{"formula": "alpha-CrPO4", "xc": "DFT-r2SCAN", "unit cell volume (Z = 12) [Å³]": 851.0}
{"formula": "Zn5S4Se", "sg": "#160", "xc": "DFT-PBE", "unit cell volume (hexagonal axes) [Å³]": 626.2, "number of atoms in the cell": 30}
{"formula": "W2NbC3", "sg": "#164", "xc": "DFT-PBE", "unit cell volume (Z = 1) [Å³]": 64.42}
{"formula": "SrLaSi4", "sg": "#119", "xc": "PET-MAD-S 1.6 (machine-learned potential)", "unit cell volume [Å³]": 265.6, "number of formula units Z": 2}
{"formula": "MnFePd3Pt3", "sg": "Amm2", "xc": "PET-OMat-S (machine-learned potential)", "unit cell volume (16 atoms) [Å³]": 238.9, "volume per atom [Å³]": 14.93}
{"formula": "ZrMnGe", "sg": "#189", "xc": "PET-OMat-S (machine-learned potential)", "unit cell volume (Z = 3) [Å³]": 147.9}
{"formula": "ScTaO4", "sg": "Cmmm", "xc": "MACE-MPA-0+D3(BJ) (machine-learned potential)", "unit cell volume [Å³]": 143.6, "number of atoms in the cell": 12}
{"formula": "Zr6O3N", "sg": "#146", "xc": "DFT-PBEsol", "unit cell volume (hexagonal axes) [Å³]": 421.6, "number of formula units Z": 3, "volume per atom [Å³]": 14.05}